First-principles data

- amorphous Y45Si43Mg12 oxide: r2SCAN (remark: a learned potential made the glass) energy of formation -3.339 eV atom⁻¹
- CdMn₂GeO₆ (space group #146), constrained to the MgMn₂GeO₆ lattice: PBEsol highest spin moment of any atom 4.038 μB
- junction between β-Ga₁.₇₅Al₀.₂₅O₃ and β-Ga₁.₂₅Al₀.₇₅O₃ grown on β-Ga₂O₃(−201): a dielectric-dependent hybrid + SOC (remark: this method failed a lab check: barrier for holes) valence band step from the second layer to the first layer 0.083 eV
- monoclinic zirconium(IV) oxide, germanium-on-zirconium substitution paired with a calcium-on-zirconium substitution (Ge_{Zr}–Ca_{Zr}): r2SCAN binding energy for (Ca_{Zr}–Ge_{Zr})[2-] formed from Ca_{Zr}[2-] + Ge_{Zr}[0] (energy cost of separating the pair) 0.41 eV, binding energy for (Ca_{Zr}–Ge_{Zr})[4-] formed from Ca_{Zr}[2-] + Ge_{Zr}[2-] (energy cost of separating the pair) -0.43 eV
- Ba₂Sn₂Sb₂As (space group #12): r²SCAN+rVV10 CIELAB lightness 71, colour parameter a* 0.00, CIE 1976 b* coordinate -8, chroma (C*ab) 8
- HgNpSnCl₆ (space group #149): r²SCAN+rVV10 average Bader charge of Hg 0.07 e, average Bader charge of Np 2.29 e, average Bader charge of Sn 1.38 e, average Bader charge of Cl -0.62 e
- fluorite terbium(IV) oxide, 4f in valence: r²SCAN+U formation energy from the elements -3.0 eV atom⁻¹; vs measured: formation enthalpy -971.5 kJ/mol, or -3.356 eV/atom (298 K)
- Zr₆CN₃ (space group #146), (0001) facet, N termination above 3 Zr, N and C and, on the other side, N termination above 3 Zr and C: r2SCAN average surface energy 2.46 J m-2, mean tensile surface stress τ (in-plane average) -1.6 N/m
- Nb₂P (space group #51): r2SCAN C11 369 GPa, C12 140 GPa, C13 145 GPa, C22 337 GPa, C23 135 GPa, C33 356 GPa
- LiTiF₅ (space group #15), native lithium interstitial (Liᵢ): r²SCAN with HSE06 band edges (remark: further charges may be stable; Its formation energy is below zero at every Fermi level, so either the crystal takes up this defect in bulk, or a competing phase that would limit it isn't listed) no-phonon line energy for hole trapping by the defect in charge state 0 4.42 eV, reorganisation energy λ for hole capture by a centre of charge 0 1.44 eV, average phonon energy ⟨ħω⟩ for hole trapping at a defect of charge 0 76 meV, Huang–Rhys factor (lower bound) for hole capture in the 0 charge state 19.0, classical hole capture barrier (q = 0) 1.54 eV, peak photon energy emitted if hole capture by the 0 charge state is radiative 2.98 eV
- SrCaSn (space group #62): r2SCAN shear modulus μ 22 GPa, tensile modulus 53 GPa
- BaBi₂O₆ (space group #162), cobalt-on-bismuth substitution (Co_{Bi}): r²SCAN with HSE06 band edges (remark: further charges may be stable) number of unpaired electrons (q = +1) 3, number of unpaired electrons (q = 0) 2, number of unpaired electrons (q = -1) 1